Computed values

Compound; Space group; Case; Functional; Remark; Result; experiment
NaAg3O2; Ibam; -; DFT-r2SCAN; -; "shear modulus 15.7 GPa; Young's modulus 43.8 GPa; Poisson ratio 0.39; density 6.61 g/cm³; hydrostatic bulk modulus 67.8 GPa; universal anisotropy index 0.55"; -
manganese sesquioxide; P-1; -; DFT-HSE06; -; theoretical band gap 2.51 eV; band gap = 0.45 eV (ζ, perovskite, direct)
P63/mmc MoS2(0001) on F-43m VFeSb(110); -; -; r2SCAN+rVV10; -; "work of separation 0.915 J/m²; shortest distance across 2.17 Å; interface dipole 0.840 eV"; -
MoCrC; P21/c; -; DFT-r2SCAN; -; "shear modulus 124 GPa; Young's modulus 310 GPa; Poisson ratio 0.25; density 7.68 g/cm³; hydrostatic bulk modulus 200 GPa; universal anisotropy index 0.27"; -
Hf12O23; Cm; spin-unpolarized; DFT-r2SCAN; -; "density 8.30 g/cm³; cohesive energy 7.73 eV/atom"; -
YZn on SiGe(001); -; -; DFT-r2SCAN; -; interface energy -0.63 J/m²; -
pyrophanite (manganese(II) titanate); R-3; -; revPBE+D3; "D3 may have made this false; the highest polar mode's"; TO phonon at Γ 638 cm⁻¹; -
NaTlO2; R-3m; -; r2SCAN+rVV10; -; net magnetic moment 0.00 μB/atom; -
K3Na3HgF8; R-3m; -; r2SCAN+SOC; -; "valence spin splitting 0.00 meV; valence spin splitting coefficient α 0.00 eV Å; conduction spin splitting 0.00 meV; conduction spin splitting coefficient α 0.00 eV Å"; -
amorphous La32Zr29Mg21Hf18 oxide; -; -; r2SCAN+rVV10; "a learned potential made the glass; this method failed its lab check; its conductivities tend to be low"; "Allen-Feldman thermal conductivity at 300 K 0.815 W/(m K); thermal diffusivity at 300 K 0.344 mm²/s"; -
LuTiN2; R-3m; -; DFT-r2SCAN; -; "density 9.34 g/cm³; energy above competing phases 78 meV/atom; cohesive energy 6.58 eV/atom; states at Fermi level 0.34 per eV per atom"; -
YPdZnGe2; I-4m2; -; DFT-r2SCAN; -; lowest optical phonon at the zone centre (negative if imaginary) 46.15 cm⁻¹; -
Sr3Pt2O6; C2/c; -; DFT-HSE06; -; "theoretical least direct gap 3.60 eV; theoretical band gap with spin-orbit coupling 3.55 eV; theoretical least direct gap with spin-orbit coupling 3.55 eV"; -
K(110) deposited on InSe(0001) (P-6m2); -; -; r2SCAN+rVV10; -; "shortest distance across 3.13 Å; interface dipole -2.18 eV"; -
Ba2Ag4In3Ga; P-4m2; -; DFT-r2SCAN; -; volume 26.2 Å³/atom; -
V2Pd4Au3; C2/m; -; DFT-r2SCAN; -; states at Fermi level with spin-orbit coupling 0.66 per eV per atom; -
Ti2Nb3Sn2; C2/m; -; DFT-r2SCAN; -; "states at the Fermi level per eV per atom of its element (Ti 3d) 1.18; states at the Fermi level per eV per atom of its element (Nb 4d) 0.74; states at the Fermi level per eV per atom of its element (Sn 5s) 0.020; states at the Fermi level per eV per atom of its element (Sn 5p) 0.16"; -
InGa3Al3As7; R3m; -2.25% biaxial strain in the (0001) plane, other dimensions held; r2SCAN+D4; -; mean electron effective mass 0.10 m_e; -
LaNiRuGe2(100) slab; I-4m2; 12.2 Å thick; DFT (LDA); doubtful: it includes the strain energy of another functional's geometry; surface energy 1.61 J/m2; -
hexagonal lanthana; P-3m1; pair made of Si on the La site and F on the O site (Si_{La}–F_{O}); DFT-HSE06; -; "transition level above valence band (+2/0) 4.55 eV; transition level below conduction band (+2/0) 0.76 eV"; -
BaMgIn; P4/nmm; -; DFT-r2SCAN; -; "field gradient Vzz (Ba) 3.37 ×10²¹ V/m²; field gradient's asymmetry (Ba) 0.00; quadrupole coupling size (Ba) 19.3 MHz; highest NQR line (Ba) 9.63 MHz; field gradient Vzz (Mg) 0.09 ×10²¹ V/m²; field gradient's asymmetry (Mg) 0.00"; -
ZnSc2Se4; R3m; -; rev-vdW-DF2; -; volume 25.4 Å³/atom; -
Ba2IrTaO6; Fm-3m; temp. 600 K; DFT-r2SCAN; -; "lattice thermal conductivity 4.9 W/(m K); isotopically pure lattice thermal conductivity 5.0 W/(m K); lattice thermal conductivity in 100 nm grains 4.1 W/(m K); lattice thermal diffusivity 1.7 mm²/s; isochoric heat capacity 2.91 MJ/(m³ K); heat capacity weighted anharmonic linewidth percent of frequency 3.3"; -
LiCoRuF6; P-31c; -; r2SCAN+U; -; "mean Bader basin volume (Li) 2.8 Å³; mean Bader basin volume (Co) 9.0 Å³; mean Bader basin volume (Ru) 12.2 Å³; mean Bader basin volume (F) 12.3 Å³"; -
NiAs-type nickel polonide; -; -; DFT-r2SCAN; -; "superconducting gap 0.061 meV; London penetration depth 38 nm; coherence length 1600 nm; Sommerfeld coefficient with phonon enhancement 4.4 mJ/(K² mol of formula units); states of both spins at Fermi level 0.65 per eV per atom; plasma energy 6.3 eV"; -
Sc4FeCo; P4/mmm; -; DFT-r2SCAN; -; "nearest neighbours (Sc–Co) 2.72 Å; nearest neighbours (Sc–Fe) 2.73 Å"; -
Ca4Ni3C5; C2/m; (001) surface, ending in Ca over C; DFT-r2SCAN; -; work function 1.69 eV; -
TaNbC2; Pmmn; -; MACE-MPA-0 (machine-learned potential); -; formation energy -0.59 eV/atom; -
AsPO4; Pnma; -; G0W0@r2SCAN; -; theoretical band gap by G0W0 7.86 eV; -
Ba8IrPt2Ag; P2/m; -; DFT-r2SCAN; metallic, and in good metals electrons carry most of the heat; "bulk over shear modulus 2.28; longitudinal sound speed 2.51 km/s; transverse sound speed 1.32 km/s; mean sound speed 1.47 km/s; Debye temperature 124 K; minimum lattice thermal conductivity 0.23 W/(m K)"; -
Mg2Rh5B4; Fmmm; -; DFT-r2SCAN; -; "width of hyperbolic range 0.00 eV; mean interband ε2 from 800 to 2500 nm 26"; -
NaMg2(SO3)2(OH)·H2O; P-1; -; r2SCAN+rVV10; -; "mean phonon frequency (Na) 158 cm-1; mean phonon frequency (Mg) 323 cm-1; mean phonon frequency (H) 1713 cm-1; mean phonon frequency (S) 512 cm-1; mean phonon frequency (O) 458 cm-1"; -